Al3TaO7 (C2221)
functional: MACE-MPA-0 (machine-learned potential)
volume of the unit cell (Z = 4): 457.4 Å³

InGaTe2 (P-6m2)
functional: PBE+D3(BJ)
volume of the unit cell: 258.4 Å³
number of atoms in the cell: 8

W3Te4 (R-3)
functional: PET-OMat-S (machine-learned potential)
volume of the unit cell (hexagonal axes): 1104 Å³
number of atoms in the cell: 42

yttrium zirconate (Fd-3m)
functional: DFT-r2SCAN
volume of the unit cell (88 atoms): 1155 Å³

TiNb2Mn3 (P4/mmm)
functional: DFT-PBEsol
volume of the unit cell (6 atoms): 80.97 Å³

CsRbMg2P2 (P4mm)
functional: PET-MAD-S 1.6 (machine-learned potential)
volume of the unit cell: 167.7 Å³
number of formula units Z: 1

Zn4SSeTe2 (I-42m)
functional: PET-OMAD-S (machine-learned potential)
volume of the unit cell (16 atoms): 387.6 Å³

CsVN2 (Fd-3m)
functional: DFT-PBEsol
volume of the unit cell (Z = 8): 569.3 Å³

SrTe3 (P4/mbm)
functional: DFT-PBEsol
volume of the unit cell (Z = 2): 248.6 Å³
volume per atom: 31.08 Å³

MgBe2S3 (Cc)
functional: DFT-HSE06
volume of the unit cell: 401.5 Å³
number of formula units Z: 4

8H-silicon carbide
functional: PET-OMAD-S (machine-learned potential)
volume of the unit cell (16 atoms): 165.6 Å³

Zn5Ga (Cmmm)
functional: DFT-r2SCAN
volume of the unit cell: 178.0 Å³
number of atoms in the cell: 12

CaPtO3 (Cmcm)
functional: PET-MAD-S 1.6 (machine-learned potential)
volume of the unit cell: 229.1 Å³
number of atoms in the cell: 20

titanium dioxide (Pnma)
functional: Buckingham (force field)
remark: doubtful: it relaxed to a cell whose proportions differ from the given one's by over 8%
volume of the unit cell: 206.1 Å³
number of atoms in the cell: 12
volume per atom: 17.17 Å³

Mg3IrCu (Cmcm)
functional: PET-OMAD-S (machine-learned potential)
volume of the unit cell: 322.7 Å³
number of formula units Z: 4
volume per atom: 16.13 Å³

spinel mercury chromium selenide
functional: revPBE
volume of the unit cell (Z = 8): 1326 Å³